DFT results

1. TlBiSeS (R3m): r2SCAN+rVV10 electric field gradient Vzz at Se 1.08 ×10²¹ V/m², Se-site field-gradient asymmetry parameter 0.00, electric field gradient Vzz at S -1.10 ×10²¹ V/m², S-site field-gradient asymmetry parameter 0.00, abs(CQ) for S 1.84 MHz, max. NQR freq. (S) 0.921 MHz
2. RhIn2 (Fm-3m): PBEsol computed E_gap 0.00 eV
3. PtF4 (I4_1md): HSE06 (remark: doubtful: two programs disagree under PBEsol) mean NN distance 1.906 Å, a-axis lattice constant 6.693 Å
4. BTe (R-3m), at 300 K: r2SCAN+rVV10 percentage ratio of third-order to harmonic forces under classical thermal sampling 14, percent 4-phonon contribution to τ⁻¹ of heat-carrying phonons 4, percentage contribution of tunneling to thermal conductivity 0.00
5. CsKNaP (P-3m1): LDA (remark: doubtful: it relaxed to a cell whose proportions differ from the given one's by over 8%) minimum optical phonon frequency ω_min at the Γ point (imaginary modes negative) 55.63 cm-1
6. Li2PbTiCl8 (P-1): r2SCAN+rVV10 shifted to the HSE06 gap RI (long-wavelength limit) 2.02, high-frequency dielectric constant 4.07, 589 nm refractive index 2.20, long-wavelength Δn 0.209, birefringence (λ = 589 nm) 0.428, E_onset (direct absorption, α = 1/μm) 2.54 eV
7. ordered Hf0.5Ti0.5Cl3 (P-31c): r2SCAN+U+rVV10 Hf 5d electron count per atom (filled states) 2.4, Ti 3d electron count per atom (filled states) 2.6, VBM-referenced center of mass of the occupied Ti 3d partial DOS -1.39 eV, Cl 3p electron count per atom (filled states) 5.4, VBM-referenced center of mass of the occupied Cl 3p partial DOS -4.29 eV
8. LaPdSn4 (Cmcm): r²SCAN electric field gradient Vzz at La 6.36 ×10²¹ V/m², La-site field-gradient asymmetry parameter 0.10, abs(CQ) for La 31.7 MHz, max. NQR freq. (La) 6.78 MHz, electric field gradient Vzz at Pd 0.84 ×10²¹ V/m², Pd-site field-gradient asymmetry parameter 0.33
9. Na2Ga2O2SSe (Pm), Li substituting for Na (4-fold site), 1 in 8: HISS computed largest spacing between adjacent energy levels near the Fermi level 4.143 eV, computed electronic gap between occupied and empty levels 4.143 eV
10. MgNiCoO4 (Imma): r2SCAN+U product of resistivity and electron mean free path along the least favourable axis 321 ×10⁻¹⁶ Ω m², current spin polarization 100 %
11. MgCd4Se3S2 (C2): HSE06 computed E_gap 2.07 eV
12. Y3ScMg4 (P4/mmm): r²SCAN interband ε2 at 3 eV 8.8, interband ε2 at 5 eV 6.0
13. ScZr2Fe4Ge4 (Immm): r²SCAN partial DOS of Sc 3d states at EF per eV and Sc atom 0.65, partial DOS of Zr 4d states at EF per eV and Zr atom 0.45, partial DOS of Fe 3d states at EF per eV and Fe atom 0.74, partial DOS of Ge 4s states at EF per eV and Ge atom 0.010, partial DOS of Ge 4p states at EF per eV and Ge atom 0.11
14. ScAgCu2F8 (I-4): r2SCAN+D3(BJ)-ATM largest single-site spin moment (m_max) 0.765 Bohr magnetons
15. wolframite-type MnReO4: r2SCAN+U enthalpy of formation -1.93 eV/atom
16. Ca2MgBiSb (Cmc2_1): r2SCAN+rVV10 energy separation between the two highest valence bands 0.18 eV
17. HgPo (P4_2/mnm): r2SCAN+rVV10 ρ_calc 8.46 g/cm^3, ΔE vs. competing phases 80 meV/atom, crystal binding energy relative to isolated atoms 1.56 eV/atom, DOS at the Fermi level 0.02 per eV per atom; vs experiment: HgPo (halite type, Fm-3m): density 11.1 g/cm³
18. In3PO4 (P6_3), Cl_O center, site 6c at 0.13 0.55 0.62, in the growth that favours it most: r2SCAN with HSE06 band edges defect formation energy with EF halfway between the VBM and CBM 1.93 eV
19. KBa4Bi3O (I4/mcm): r2SCAN+rVV10 K 3p electron count per atom (filled states) 6.0, VBM-referenced center of mass of the occupied K 3p partial DOS -14.47 eV, Ba 5p electron count per atom (filled states) 5.9, VBM-referenced center of mass of the occupied Ba 5p partial DOS -13.26 eV, Bi 6s electron count per atom (filled states) 1.8, VBM-referenced center of mass of the occupied Bi 6s partial DOS -9.61 eV
20. Nb5Ru10ZnB4 (P4/m): r²SCAN Bader partial charge averaged over Nb sites 1.35 e, Bader partial charge averaged over Ru sites -0.59 e, Bader partial charge averaged over Zn sites 0.20 e, Bader partial charge averaged over B sites -0.27 e
21. Ni3Sn4(100) deposited on Co2FeSi(100), lattice match 3: r2SCAN+rVV10 work of separation (WoS) 3.68 J/m2, shortest film–substrate distance 2.36 Å, work function of Ni3Sn4 minus that of Co2FeSi -0.0169 eV
22. TiW7 (P4/mmm): r²SCAN square root of the per-axis mean-square displacement (MSD) of Ti at 0 K 0.036 Å, square root of the per-axis mean-square displacement (MSD) of W at 0 K 0.025 Å
23. NbRuPtCu (Pmmm): PBEsol ρ_calc 13.28 g/cm^3, mean NN distance 2.623 Å, a-axis lattice constant 3.610 Å, b-axis length 3.806 Å, length of lattice vector c 4.120 Å, average Pt-site bond length (12 nearest neighbors) 2.722 Å
24. BaSr3Ti4O12 (I4mm), Ga on Ti's site: the study of a defect (r2SCAN, along one configuration coordinate) full width at half maximum of the defect emission at 300 K 0.58 eV, HR factor of the defect 14.6